compound, space group, system, method, remark, result, experimental value
PdTi4N2, Cmcm, -, r2SCAN, -, reflectance (450 nm) 49 %; reflectance (550 nm) 50 %; reflectance (633 nm) 55 %; reflectance (650 nm) 55 %, -
MgCaLiSiN3, C2/m, n-type carriers, HSE06+SOC, -, Seebeck coefficient at 900 K (doping 1e+18 per cm³) -674 μV/K; Seebeck coefficient at 900 K (doping 1e+19 per cm³) -477 μV/K; Seebeck coefficient at 900 K (doping 1e+20 per cm³) -286 μV/K; Seebeck coefficient at 900 K (doping 1e+21 per cm³) -123 μV/K, -
LiIn11P12F72, P-3m1, -, r2SCAN, -, volume 14.8 Å³/atom, -
YAsTe, P4/nmm, "neutral vacant yttrium site, 48-atom cell, from the pure elements", HSE06, doubtful: it includes the strain energy of another functional's geometry, formation energy 5.66 eV, -
RhLi5O5, C2/m, -, HSE06, -, computed band gap 0.00 eV, -
Sc3AsS2, Immm, "neutral interstitial arsenic, 30-atom cell", HSE06, -, density of states within about 0.4 eV of the Fermi level 0.333 states/eV per atom, -
Al5Sr3Ba2Ge, P-6m2, -, r2SCAN, -, states at the Fermi level per eV per atom of its element (Ba 5d) 0.14; states at the Fermi level per eV per atom of its element (Sr 4d) 0.25; states at the Fermi level per eV per atom of its element (Al 3p) 0.25; states at the Fermi level per eV per atom of its element (Ge 4s) 0.005; states at the Fermi level per eV per atom of its element (Ge 4p) 0.27, -
ZnCuLa2, P4/mmm, -, r2SCAN, -, states at the Fermi level per eV per atom of its element (La 5d) 1.59; states at the Fermi level per eV per atom of its element (La 4f) 0.12; states at the Fermi level per eV per atom of its element (Cu 3d) 0.20; states at the Fermi level per eV per atom of its element (Zn 3d) 0.027, -
Ag3Mg6La2, P-62m, -, r2SCAN, -, magnetisation 0.020 T; spin polarisation at Fermi level -7 %, -
LaCuMgFeO6, Pc, -, r2SCAN+U, -, quadrupole coupling size (Cu) 75.9 MHz; highest NQR line (Cu) 37.9 MHz; field gradient Vzz (Mg) -0.65 ×10²¹ V/m²; field gradient's asymmetry (Mg) 0.52; quadrupole coupling size (Mg) 3.14 MHz; highest NQR line (Mg) 0.899 MHz, -
Ni3La7, P63mc, -, r2SCAN, -, unscreened plasma energy of free electrons 1.86 eV; least unscreened plasma energy over polarisations 1.72 eV; lowest plasmon 10.43 eV; plasmonic quality −ε1/ε2 at 633 nm 0.43; sunlight absorbed by an opaque piece 33 %; daylight through a 10 nm film 23 %, -
Cs2U2SnTe6, C2/m, -, r2SCAN+rVV10, -, energy above hull 20 meV/atom; cohesive energy 3.92 eV/atom; density 5.73 g/cm³, -
Sr2Nb2O7, C2/m, -, AM05, -, computed band gap 4.03 eV, "Sr2Nb2O7 (phase not stated): band gap 3.9 eV (indirect, with tail to 3.4 eV, photoelectrolysis quantum efficiency)"
Ga9Pd2Mg3, Immm, -, r2SCAN, -, bulk modulus 83 GPa, -
SbB4N5, I-4, -, SevenNet-l3i5 (machine-learned potential), -, lowest optical phonon at the zone centre (negative if imaginary) 234.2 cm⁻¹, -
V3Li2O6, P1, -, r2SCAN+U, -, distance to the next valence band of its spin 0.05 eV, -
Al2Sr4TlO9, I4/mmm, -, r2SCAN, -, volume 13.2 Å³/atom, -
Al in place of Si at the interface of Ti3SiC2(0001) on 4H-SiC(0001), -, 3.05×10¹⁴ per cm², HSE06, a lone dopant may differ; an idealized interface; the same calculation in r2SCAN failed its lab check on Si and Ge, "energy relative to the main interface site (in place of Si, in the interior of 4H-SiC) 1.13 eV; energy relative to the main interface site (in place of Si, in the third atomic layer of 4H-SiC) 0.00 eV; energy relative to the main interface site (in place of Si, in the interior of Ti3SiC2) -0.29 eV", -
Co2NiPd2Si10, Immm, -, r2SCAN, -, mean distance from Pd to its 8 nearest neighbours 2.466 Å, -
LT-PtTiGe, -, -, LDA, -, lowest optical phonon at the zone centre (negative if imaginary) 203.1 cm⁻¹, -
Al3Te4, R-3m, -, r2SCAN+rVV10, -, colour CIELAB (L*) 65; colour CIELAB (a*) -3; colour CIELAB (b*) -7; colour CIELAB (C*) 8, -
AgAuO2, P21/c, C on O's site, r2SCAN with HSE06 band edges, further charges may be stable, transition level above valence band (0/-1) 1.40 eV; transition level below conduction band (0/-1) 0.41 eV, -
LiAlTe2, I-42d, -, r2SCAN with spin-orbit coupling, -, split-off energy of the valence edge in r2SCAN 0.852 eV; spin splitting at the valence edge in r2SCAN 6 meV; linear coefficient of the valence edge's spin splitting in r2SCAN 0.20 eV Å; share of Rashba's pattern in the valence edge's spins in r2SCAN 0.00 %; share of the valence edge's spins on one axis in r2SCAN 50 %, -
Ni3Si2, Cmcm, -, r2SCAN, -, computed band gap 0.00 eV, -
CsH3PO3F, P21/c, -, r2SCAN+rVV10, -, bulk over shear modulus 2.50; longitudinal sound speed 3.22 km/s; transverse sound speed 1.65 km/s; mean sound speed 1.85 km/s; Debye temperature 232 K; minimum lattice thermal conductivity 0.64 W/(m K), -
Sr4BiNTe, I4mm, -, r2SCAN, -, powder d 16.7 pm/V; largest d with pump and harmonic polarised alike 20.0 pm/V; Miller ratio 0.070 pm/V, -
PbSi6, P-3m1, -, r2SCAN, -, states at Fermi level 0.09 per eV per atom, -
amorphous Ge25Ga12Se63, -, -, r2SCAN+rVV10, a learned potential made the glass, mean Born charge (Ga) 2.39 e; mean Born charge (Ge) 2.38 e; mean Born charge (Se) -1.41 e, -
In4SiS4, Cc, -, r2SCAN+rVV10, -, shear modulus 10.7 GPa; Young's modulus 27.9 GPa; Poisson ratio 0.31; density 4.48 g/cm³; hydrostatic bulk modulus 23.5 GPa; universal anisotropy index 1.5, -
ScCaC, R3m, -, r2SCAN, -, volume 22.3 Å³/atom, -
SrNiP, Cmce, -, r2SCAN, -, shear modulus 38.6 GPa; Young's modulus 99.3 GPa; Poisson ratio 0.29; density 4.80 g/cm³; hydrostatic bulk modulus 73.7 GPa; universal anisotropy index 2.3, -
V2Al2O7, C2/c, at 600 K, r2SCAN+U, -, frequency below which heat is carried (50%) 103 cm-1; frequency below which heat is carried (90%) 460 cm-1, -